Simulation summary

compound; symmetry; theory; remark; formation energy [eV per atom]
tetragonal AgTiZr; #129; r2SCAN-L; -; 0.0
PdCuSi; P4/nmm; r2SCAN meta-GGA; -; -0.3
monoclinic Nb2Ti3C4; #12; PET-OMat-S (machine-learned potential); -; -0.8
trigonal Rh9WCr2; #164; WC; doubtful: it includes the strain energy of another functional's geometry; -0.2
BaCu6P2; P4/mmm; r2SCAN meta-GGA; -; -0.4
orthorhombic PtNiFe; #44; r2SCAN meta-GGA; -; -0.2
trigonal N6H24Sb4S3O12F12; #143; HSE06 hybrid DFT; it relaxed far from the starting structure; -1.3
orthorhombic SnAu2S2Se; #36; BEEF-vdW; doubtful: it relaxed to a cell whose proportions differ from the given one's by over 8%; -0.2
monoclinic ordered In0.5GaAl0.5S3; #15; DFT (PBEsol); -; -0.7
ZrGe; Pnma; PET-MAD-S 1.6 (machine-learned potential); -; -0.9
monoclinic Mg3GeC2N6; #12; WC; doubtful: it includes the strain energy of another functional's geometry; -0.4
C2GeSi2; R-3m; HSE06 hybrid DFT; doubtful: it includes the strain energy of another functional's geometry; 0.9
trigonal As2Te; #164; r2SCAN+D4; -; 0.1
Cu3Au3Zn; P63/m; r2SCAN meta-GGA; -; -0.1
orthorhombic Al2CuIr; #67; r2SCAN meta-GGA; -; -0.7
cubic Zn4AgCu3Hf4Mg4; #215; DFT (PBEsol); -; -0.1